Computed values

At the r2SCAN+rVV10 level, Ba2OI2 (Ibam) (at 300 K) shows a v$_{median}$ of heat carriers along the axis of largest κ of 1.4 km s⁻¹ and a τ$_{median}$ of heat carriers along the axis of largest κ of 4.6 ps. According to DFT (r2SCAN), BiMnS2Cl (Pnma) (at 300 K) has a v$_{median}$ of heat carriers along the axis of largest κ of 1.4 km s⁻¹ and a τ$_{median}$ of heat carriers along the axis of largest κ of 6.9 ps. According to DFT (r2SCAN), B19 MoIr (Pmma) (at 300 K) has a v$_{median}$ of heat carriers along the axis of largest κ of 1.7 km s⁻¹ and a τ$_{median}$ of heat carriers along the axis of largest κ of 21 ps. At the r2SCAN+U level, ZnFeSi2O6 (C2/c) (at 600 K) shows a κ-weighted median phonon group velocity for transport along the least conductive direction of 2.4 km s⁻¹ and a τ$_{median}$ of heat carriers along the axis of smallest κ of 4.7 ps. At the DFT (r2SCAN) level, PtMgTeO$_6$ (P-31c, #163) (temperature: 300 K) shows a κ-weighted median phonon group velocity for transport along the least conductive direction of 1.8 km s⁻¹ and a τ$_{median}$ of heat carriers along the axis of smallest κ of 16 ps. At the r2SCAN+rVV10 level, alpha-gallium germanium telluride (temperature: 300 K) shows a v$_{median}$ of heat carriers along the axis of largest κ of 1.5 km s⁻¹ and a τ$_{median}$ of heat carriers along the axis of largest κ of 53 ps. According to r2SCAN+rVV10, In$_5$AgSe$_8$ (P-42m, #111) (temperature: 600 K) has a κ-weighted median phonon group velocity for transport along the least conductive direction of 1.1 km s⁻¹ and a τ$_{median}$ of heat carriers along the axis of smallest κ of 28 ps. At the DFT (r2SCAN) level, KBPO4F (Cc) (at 300 K) shows a v$_{median}$ of heat carriers along the axis of largest κ of 2.4 km s⁻¹ and a τ$_{median}$ of heat carriers along the axis of largest κ of 1.5 ps. According to r2SCAN+rVV10, GeSbSe (Pnna, #52) (temperature: 600 K) has a v$_{median}$ of heat carriers along the axis of largest κ of 1.3 km s⁻¹ and a τ$_{median}$ of heat carriers along the axis of largest κ of 13 ps. According to r2SCAN+U, MoInZnF$_6$ (P312, #149) (temperature: 300 K) has a v$_{median}$ of heat carriers along the axis of largest κ of 1.3 km s⁻¹ and a τ$_{median}$ of heat carriers along the axis of largest κ of 1.0 ps. At the DFT (r2SCAN) level, Pt$_2$KS$_3$ (R-3m, #166) (temperature: 600 K) shows a v$_{median}$ of heat carriers along the axis of largest κ of 1.8 km s⁻¹ and a τ$_{median}$ of heat carriers along the axis of largest κ of 6.9 ps. According to r2SCAN+rVV10, Gd$_2$GeI$_2$ (P-3m1, #164) (temperature: 300 K) has a κ-weighted median phonon group velocity for transport along the least conductive direction of 0.96 km s⁻¹ and a τ$_{median}$ of heat carriers along the axis of smallest κ of 75 ps. According to DFT (r2SCAN), BaYCuS3 (Cmcm) (at 300 K) has a κ-weighted median phonon group velocity for transport along the least conductive direction of 2.1 km s⁻¹ and a τ$_{median}$ of heat carriers along the axis of smallest κ of 16 ps. According to r2SCAN+rVV10, VSe$_5$ (Cmcm, #63) (temperature: 300 K) has a v$_{median}$ of heat carriers along the axis of largest κ of 1.8 km s⁻¹ and a τ$_{median}$ of heat carriers along the axis of largest κ of 9.9 ps.